First-principles data

Compound  Space group  Functional  Remark  Result
tetragonal FeMgMnV  P4/nmm  PBEsol  doubtful  volume of the unit cell 102.6 Å³; number of atoms in the cell 8
monoclinic In2La3Zn4  C2/m  r2SCAN  -  volume of the unit cell (18 atoms) 449.3 Å³
wurtzite ZnTe  P63mc  PBEsol  -  volume of the unit cell 111.7 Å³; number of atoms in the cell 4; volume per atom 27.92 Å³
Fe2Pt3Ni3  Pmm2  EAM (force field)  -  volume of the unit cell 97.59 Å³; number of atoms in the cell 8
orthorhombic Se4Zr3  Cmmm  r2SCAN  -  volume of the unit cell 313.9 Å³; number of atoms in the cell 14
La2Au7Al3  P2/m  r2SCAN  -  volume of the unit cell 242.5 Å³; number of atoms in the cell 12
trigonal Al3Mn4Ti2  P-3m1  PET-OMat-S (machine-learned potential)  -  volume of the unit cell (9 atoms) 117.9 Å³; volume per atom 13.10 Å³
hexagonal Ga3SnSr2  P6/mmm  r2SCAN  -  volume of the unit cell 326.2 Å³; number of formula units Z 2
Ti2GeSi3  C2221  r2SCAN  -  volume of the unit cell 346.3 Å³; number of formula units Z 4
tetragonal In2ScZn  P4/mmm  r2SCAN  -  volume of the unit cell (Z = 1) 81.00 Å³
monoclinic B2O5SrZn  C2  r2SCAN  -  volume of the unit cell (18 atoms) 212.8 Å³; volume per atom 11.82 Å³
monoclinic Ba3Ge3Pb2SbSr3  C2  PBEsol  -  volume of the unit cell (24 atoms) 802.2 Å³; volume per atom 33.43 Å³
hexagonal Mo2N6Nb3Sc  P-6  r2SCAN  -  volume of the unit cell (Z = 1) 127.2 Å³; volume per atom 10.60 Å³
Mg3Zn2Se2Te3  Imm2  SevenNet-0 (machine-learned potential)  -  volume of the unit cell 592.5 Å³; number of atoms in the cell 20
zircon-type AsHoO4  -  r2SCAN+rVV10  -  volume of the unit cell (Z = 4) 306.5 Å³
Zn2GaO2N  Cmc21  r2SCAN  -  volume of the unit cell (24 atoms) 280.8 Å³
tetragonal Bi2O2Te  I4/mmm  PBEsol  -  volume of the unit cell (10 atoms) 198.8 Å³
rhombohedral Al2Mn3Nb3  R3m  PBE  -  volume of the unit cell (hexagonal axes, 24 atoms) 354.9 Å³
CdHgZn2S4  P-42m  Stillinger-Weber (force field)  -  volume of the unit cell (8 atoms) 177.9 Å³
SbRhF6  R-3  LDA  -  volume of the unit cell (hexagonal axes) 318.6 Å³; number of atoms in the cell 24
tetragonal Au2BaGaZn  I-4m2  r2SCAN  -  volume of the unit cell 229.9 Å³; number of formula units Z 2
trigonal AlBiGaP  P3m1  PBEsol  -  volume of the unit cell 101.7 Å³; number of atoms in the cell 4; volume per atom 25.44 Å³
palmierite-type Ba3Nb2O8  -  r2SCAN  -  volume of the unit cell (hexagonal axes, Z = 3) 679.8 Å³
spinel Mn2O4Zn  -  BEEF-vdW  -  volume of the unit cell (28 atoms) 317.5 Å³